1. tetragonal NbO₄Zr (space group I4₁md): r²SCAN unit cell volume (Z = 4) 296.9 Å³, volume per atom 12.37 Å³